Simulation summary

[r²SCAN] tetragonal Mo₃Nb₅ [P4/mmm, no. 123]: density = 9.182 g/cm³, mean distance to the nearest neighbour = 2.773 Å, lattice constant a = 3.232 Å, lattice constant c = 13.03 Å, mean distance from the Nb site to its 10 nearest neighbours = 2.897 Å
[r²SCAN] Na2TiOS2 [P21/c], at 300 K: lattice thermal conductivity = 2.2 W/(m K), isotopically pure lattice thermal conductivity = 2.2 W/(m K), lattice thermal conductivity in 100 nm grains = 1.7 W/(m K), lattice thermal diffusivity = 1.2 mm²/s, isochoric heat capacity = 1.76 MJ/(m³ K), heat capacity weighted anharmonic linewidth percent of frequency = 3.2
[r2SCAN with HSE06 band edges] carlfriesite (CaO₈Te₃), F_O, Wyckoff site 8f, x = 0.1, y = 0.24, z = 0.12: emission width at 300 K (hole capture at charge -1) = 0.63 eV
[r²SCAN] Ni3Zn2Sb [P-3m1]: permittivity at 633 nm (ε1) = 1.1, permittivity at 633 nm (ε2) = 15
[r²SCAN] hexagonal Ir₃Ti₂Zr₃ [P6₃/mcm, no. 193]: quadrupole coupling size (Ti) = 17.1 MHz, highest NQR line (Ti) = 3.66 MHz
[r²SCAN] orthorhombic GaZn₃Zr₃ [Imm2, no. 44]: elastic constant (C44) = 79.0 GPa, elastic constant (C55) = 65.0 GPa, elastic constant (C66) = 92.0 GPa
[r2SCAN shifted to the HSE06 gap] ScNb3(PO4)6 [R3]: refractive index at long wavelengths = 1.78, electronic permittivity = 3.15, refractive index at 589 nm = 1.82, birefringence at long wavelengths = 0.014, birefringence at 589 nm = 0.017, Abbe number = 24
[HSE06+D3(BJ)] V2MoS6 [C2/m], sheet, 1 layer: work function = 5.74 eV
[r²SCAN] tetragonal AuCuGa₂S₄ [I4̄, no. 82]: field gradient Vzz (Cu) = 1.88 ×10²¹ V/m², field gradient's asymmetry (Cu) = 0.00, quadrupole coupling size (Cu) = 10.0 MHz, highest NQR line (Cu) = 5.01 MHz, field gradient Vzz (S) = -6.20 ×10²¹ V/m², field gradient's asymmetry (S) = 0.93
[r²SCAN] monoclinic Cu₃O₅Ru [P2/m, no. 10] (remark: the magnetic order is undecided): size of the spin polarisation at Fermi level = 31 %
[PET-OMat-S (machine-learned potential)] rhombohedral Cl₆In₂KTi [R3, no. 146]: lowest optical phonon at the zone centre (negative if imaginary) = 33.99 cm⁻¹
[CAM-B3LYP] tetragonal ordered KLiS₀.₅Se₀.₅ [P4mm, no. 99]: volume = 22.8 Å³/atom